Simulation summary

| compound | symmetry | case | functional | remark | result | measured |
|---|---|---|---|---|---|---|
| Na2Mn2VSe6 | C2/m | - | DFT-r2SCAN | - | N_3d(EF) of Mn in states/(eV·Mn atom) 0.064; N_3d(EF) of V in states/(eV·V atom) 0.76; N_4p(EF) of Se in states/(eV·Se atom) 0.14 | - |
| In5Ga2 | P-1, triclinic | - | DFT-r2SCAN | - | elastic modulus c11 60.9 GPa; elastic modulus c12 36.3 GPa; elastic modulus c13 26.5 GPa; elastic modulus c22 53.8 GPa; elastic modulus c23 38.4 GPa; elastic modulus c33 56.0 GPa | - |
| KNaSrSn | F-43m, cubic | - | PET-OMat-S (machine-learned potential) | - | lowest optical phonon frequency at Γ (imaginary shown as negative) 80.24 cm⁻¹ | - |
| amorphous Hf48Y35Al11Ti6 oxide | - | - | r2SCAN+rVV10 | a learned potential made the glass | harmonic lattice specific heat CV at 100 K 0.143 kJ/(kg K); harmonic lattice specific heat CV at 150 K 0.217 kJ/(kg K); harmonic lattice specific heat CV at 200 K 0.274 kJ/(kg K); harmonic lattice specific heat CV at 250 K 0.317 kJ/(kg K); harmonic lattice specific heat CV at 300 K 0.348 kJ/(kg K); harmonic lattice specific heat CV at 400 K 0.387 kJ/(kg K) | - |
| IrSbTe | P213 | - | DFT-r2SCAN | - | largest longitudinal component of the piezoelectric stress tensor in any direction 0.16 C/m2; piezoelectric coefficient d33 maximized over crystal orientation 1.1 pC/N; highest piezoelectric d constant for shear deformation 1.8 pC/N; magnitude of dh 0.0 pC/N; highest longitudinal piezoelectric coefficient g 5.1 mV m/N; (k_t²)_max 0.1 % | - |
| B20 CoSi | P213 | (110) surface, ending in Si over CoSi | DFT-r2SCAN | - | work function 5.06 eV | CoSi (P213): work function 4.87 eV (polycrystal) |
| ZrCuZn3 | P21/m, monoclinic | - | DFT-r2SCAN | - | bare conduction-electron plasma energy Ep 3.63 eV; lowest principal unscreened plasma frequency 2.98 eV; position of the lowest plasmon resonance 14.21 eV; LSPR quality factor −ε′/ε″ (λ = 633 nm) 0.17; opaque-surface solar absorptance α_sol 41 %; visible light transmittance of a 10 nm film 29 % | - |
| (2 0 -1)-oriented La4N2Se2S surface | C2/m, monoclinic | terminated by a half-occupied layer of S over La, from the bulk band edges | DFT-r2SCAN | - | CBM depth below vacuum 3.57 eV | - |
| La4RhGa3 | Pmm2 | - | DFT-r2SCAN | - | N_5d(EF) of La in states/(eV·La atom) 0.94; N_4f(EF) of La in states/(eV·La atom) 0.099; N_4d(EF) of Rh in states/(eV·Rh atom) 0.31; N_4s(EF) of Ga in states/(eV·Ga atom) 0.022; N_4p(EF) of Ga in states/(eV·Ga atom) 0.57 | - |
| Ti2AuN MAX phase | - | - | DFT-r2SCAN | - | volume-specific absorption cross-section σ_abs/V of a small sphere in H₂O (400–700 nm) 16 μm²/μm³; volume-specific absorption cross-section σ_abs/V of a small sphere in H₂O (700–1350 nm) 4.6 μm²/μm³ | - |
| ZnSe | Pmmn | - | DFT-r2SCAN | - | lowest optical phonon frequency at Γ (imaginary shown as negative) 39.71 cm⁻¹; Tr(κL)/3 at 300 K 4.174 W/(m·K); isotropic average of the lattice thermal conductivity tensor at 300 K in the absence of isotopic disorder 4.252 W/(m·K) | ZnSe (F-43m): thermal conductivity 18 W/(m K) (polycrystal, CVD) |
| trigonal SnS2(0001)/orthorhombic Cu2CdGeS4(010) interface | - | - | r2SCAN+rVV10 with HSE06 band edges | - | band offset VBM(SnS2) − VBM(Cu2CdGeS4) -1.25 eV; band offset CBM(SnS2) − CBM(Cu2CdGeS4) -0.663 eV | - |
| Li2CeVO4 | I-4m2 | - | r2SCAN+U shifted to the HSE06 gap | - | refractive index perpendicular to the c axis at 589 nm 2.87; refractive index along the c axis at 589 nm 3.15 | - |
| Pt3AuB | C2/m | - | DFT-r2SCAN | - | reflectance at a wavelength of 450 nm 47 %; reflectance at a wavelength of 550 nm 59 %; reflectance at a wavelength of 633 nm 66 %; reflectance at a wavelength of 650 nm 67 % | - |
| Rb2Pt(OH)6 | R-3 | - | DFT-r2SCAN | - | 1s orbital population per H atom (occupied states) 0.3; occupied H 1s band center relative to the valence band maximum -6.15 eV | - |
| Y2Pt8B | Amm2 | - | DFT-r2SCAN | - | imaginary part of the interband dielectric function at 3 eV 13; imaginary part of the interband dielectric function at 5 eV 7.0 | - |